First-principles data

Task: estimate the r2SCAN result for Bi6Zn2Ru8O27 (C2).
Answer: net magnetic moment 0.00 μB per atom

Task: estimate the r2SCAN result for ZnMg4La (P-62m, no. 189).
Answer: mean Bader charge (La) 0.98 e, mean Bader charge (Mg) 0.46 e and mean Bader charge (Zn) -2.81 e

Task: estimate the r2SCAN result for Mo2Ba4LiN7 (P2/c, no. 13).
Answer: distance to the next valence band 0.00 eV

Task: estimate the r2SCAN result for Ta2GdKO7 (P4/mmm, no. 123).
Answer: energy above hull 132 meV/atom, cohesive energy 6.81 eV/atom, density 6.84 g/cm³ and formation energy with spin-orbit coupling -3.112 eV/atom

Q: What does r2SCAN+rVV10 shifted to the HSE06 gap give for TlSbSeS (P-1, no. 2)?
A: The refractive index at 589 nm (at 29° from a) is 3.33, the refractive index at 589 nm (at 17° from b) is 4.11 and the refractive index at 589 nm (at 25° from c) is 4.63.

Q: What does r2SCAN give for Sn2InPt2RhY3 (Amm2, no. 38)?
A: The absorption of a small sphere in water (400 to 700 nm) is 12 μm²/μm³ and the absorption of a small sphere in water (700 to 1350 nm) is 5.9 μm²/μm³.

Task: estimate the r2SCAN result for Bi5La3O12 (I-43m, no. 217).
Answer: volume 18.3 Å³ per atom

Task: estimate the r2SCAN result for Pt4Mn3Nb2 (C2/m, no. 12).
Answer: resistivity times mean free path along worst axis 42.5 ×10⁻¹⁶ Ω m²

Task: estimate the r2SCAN+D3(BJ) result for Ga3AsSe3Te3 (R3m, no. 160).
Answer: density of states within about 0.2 eV of the Fermi level 0.202 states/eV per atom

Task: estimate the r2SCAN result for the (103) Mn2NdSi2 surface (I4/mmm, no. 139) (outermost layer Mn, subsurface Si).
Answer: work function 3.74 eV

Task: estimate the r2SCAN+rVV10 result for AuGa2Se4 (P-42m).
Answer: states at Fermi level with spin-orbit coupling 0.50 per eV per atom

Q: What does r2SCAN give for Al5HfMg2 (I4/mmm, no. 139)?
A: The bulk modulus is 84 GPa.

Task: estimate the r2SCAN result for SnSeO (P31).
Answer: bulk modulus 23 GPa

Q: What does r2SCAN+rVV10 shifted to the HSE06 gap give for AcCeRb2Se4 (P2/m, no. 10)?
A: The onset of direct absorption at 1 per μm is 4.76 eV, the theoretical onset above band gap is 1.64 eV, the onset of direct absorption at 10 per μm is 4.95 eV, the direct absorption at 589 nm is 0.00 per μm and the efficiency of an ideal solar cell 0.5 μm thick by direct absorption is 0.9 %.

Task: estimate the r2SCAN result for ZnLi2GeS4 (I-42m, no. 121).
Answer: shear modulus 23 GPa and Young's modulus 60 GPa

Task: estimate the r2SCAN+rVV10 result for rhombohedral CdCN2(01-12) covered by cubic Cs2TeCl6(110).
Answer: work of separation 0.297 J/m², shortest distance across 2.72 Å and interface dipole -0.335 eV